DFT results

Within r2SCAN+rVV10 shifted to the HSE06 gap, Li$_{2}$CdSnBr$_{6}$ (R3) is found to have a refractive index at 589 nm (across c) of 2.20 and a refractive index at 589 nm (along c) of 2.18.
Substitutional bromine on the selenium site in Cd$_{6}$SeTe$_{5}$ (P1) (substitution level 1/4) was studied in vdW-DF2 (remark: doubtful: the result may owe much to the strain of another method's geometry), where its calculated widest gap near the Fermi level equals 0.285 eV and its calculated gap between filled and empty levels equals 0.000 eV.
Fe3BO6 (Pnma) was studied in r2SCAN+U (remark: without LO-TO splitting), where its top optical phonon equals 1009 cm-1.
Co$_{4}$CuAgAl$_{2}$ (Cmmm) (biaxial ε$_{∥}$ = +4.5%, (001) plane) was studied in PBEsol, where its volume equals 12.5 Å³/atom.
Within r2SCAN, Y4Ir2Ag (R-3m) is found to have a field gradient Vzz (Ag) of -0.28 ×10²¹ V/m² and a field gradient's asymmetry (Ag) of 0.00.
GeTa2O6 (Cc) was studied in r2SCAN, where its mean linear thermal expansion (100 K) equals 0.9 ppm/K, its mean linear thermal expansion (200 K) equals 2.4 ppm/K, its mean linear thermal expansion (300 K) equals 3.4 ppm/K, its mean linear thermal expansion (400 K) equals 4.0 ppm/K, its mean linear thermal expansion (500 K) equals 4.3 ppm/K and its mean linear thermal expansion (700 K) equals 4.7 ppm/K.
HfTiIr6 (P4/mmm) was studied in r2SCAN, where its states at the Fermi level per eV per atom of its element (Hf 5d) equals 0.27, its states at the Fermi level per eV per atom of its element (Ti 3d) equals 0.48 and its states at the Fermi level per eV per atom of its element (Ir 5d) equals 0.69.
Within r2SCAN, a random alloy of Ag3As0.5P0.5O4 (P-43n) (remark: The cell didn't keep the structure that is given, since the atoms of one kind of site moved 0.28 Å together, so its values are those of a distorted form) is found to have a mean lengths of the given structures bonds (As–O) of 1.70 Å and a mean lengths of the given structures bonds (P–O) of 1.55 Å.